Simulation summary

According to r2SCAN, Ca2V2O7 (C2/m) (at 300 K) has a frequency below which heat is carried in 100 nm grains (50%) of 83 cm-1 and a frequency below which heat is carried in 100 nm grains (90%) of 263 cm-1. At the r²SCAN+SOC level, Zr3TiS8 (R-3m, No. 166) shows a r2SCAN gap with the coupling of 0.77 eV. According to r2SCAN, Pd8Au2B (Imm2, No. 44) has an electrons per atom (filled shells, Pd 4d) of 9.3, a band centre from the Fermi level (filled shells, Pd 4d) of -2.40 eV, an electrons per atom (filled shells, Au 5d) of 9.7, a band centre from the Fermi level (filled shells, Au 5d) of -3.91 eV, an electrons per atom (filled shells, B 2p) of 2.2 and a band centre from the Fermi level (filled shells, B 2p) of -4.72 eV. At the r2SCAN level, Sc2NiOs3 (R-3m, No. 166) shows a mean Bader basin volume (Sc) of 10.4 Å³, a mean Bader basin volume (Ni) of 13.3 Å³ and a mean Bader basin volume (Os) of 20.2 Å³. At the r2SCAN level, Ca2PdCu3Ge4 (P-4m2, No. 115) shows a states at the Fermi level of 0.40 per eV per atom. According to r2SCAN, Nb2CoIrSn2 (Pm, No. 6) has a bulk over shear modulus of 2.22, a longitudinal sound speed of 5.31 km/s, a transverse sound speed of 2.82 km/s, a mean sound speed of 3.15 km/s, a Debye temperature of 353 K and a minimum lattice thermal conductivity of 0.86 W/(m K). At the r²SCAN+SOC level, holes in nevskite (bismuth monoselenide) (P-3m1, No. 164) (remark: The undoped crystal's own electrons and holes change the coefficient by 10 μV/K or more up to 10²⁰ per cm³ at 300 K, up to 10²⁰ at 600 K and up to 10²¹ at 900 K, and the second set's often at heavier doping and lower temperature too. Those values, of which some even have their sign reversed, hang on the overlap, and on giving electrons and holes the same relaxation time. r2SCAN can close a real gap. HSE06 gives these bands no gap) shows a Seebeck coefficient at 600 K (doping 1e+18 per cm³) of -39 μV/K, a Seebeck coefficient at 600 K (doping 1e+19 per cm³) of -36 μV/K and a Seebeck coefficient at 600 K (doping 1e+21 per cm³) of 17 μV/K. At the PET-OMAD-S (machine-learned potential) level, SrCa2Ga4 (Immm) (+2.4% biaxial strain in the (001) plane) shows a lowest optical phonon at the zone centre (negative if imaginary) of 64.86 cm⁻¹.